First-principles data

BaSrZr<sub>2</sub>O<sub>6</sub> (space group P4/mmm, no. 123) by PBEsol => cell volume V 144.2 Å³, number of formula units Z 1
Cu<sub>3</sub>AgPO<sub>2</sub> (space group P1, no. 1) by r2SCAN+rVV10 => volume of the unit cell (Z = 11) 1000 Å³
Ba<sub>2</sub>CaCo<sub>2</sub>O<sub>6</sub> (space group R-3m, no. 166) by r2SCAN+U => cell volume V (hexagonal axes, Z = 3) 549.8 Å³, volume per atom 16.66 Å³
Ta<sub>2</sub>Mn<sub>2</sub>NbNi (space group C2/m, no. 12) by PBEsol => unit-cell volume 167.4 Å³, number of formula units Z 2
SnF<sub>4</sub> (space group I4<sub>1</sub>22, no. 98) by PBE => volume of the conventional unit cell (Z = 8) 1096 Å³
Sn (space group Fm-3m) by PET-MAD-S 1.6 (machine-learned potential) => unit cell volume (4 atoms) 108.7 Å³
Ir<sub>2</sub>AlSi<sub>2</sub> (space group P-3m1, no. 164) by MACE-MPA-0 (machine-learned potential) => unit cell volume 75.48 Å³, number of formula units Z 1, volume per atom 15.10 Å³
Sc<sub>2</sub>GaN<sub>3</sub> (space group I4/mmm, no. 139) by PET-OMAD-S+D3(BJ) (machine-learned potential) => cell volume (Z = 2) 124.9 Å³
AgCuHgSiS<sub>4</sub> (space group I-4, no. 82) by TM => unit cell volume 326.9 Å³, number of atoms in the cell 16
Ta<sub>3</sub>Nb<sub>2</sub> (space group I4/mmm, no. 139) by optB86b-vdW => unit cell volume 178.4 Å³, number of formula units Z 2
V<sub>2</sub>CoNi<sub>5</sub> (space group I4/mmm, no. 139) by r²SCAN (remark: doubtful) => unit cell volume (Z = 2) 175.2 Å³
GeMo<sub>2</sub>O<sub>6</sub> (space group Pbcn, no. 60) by r²SCAN => unit cell volume 370.4 Å³, number of atoms in the cell 36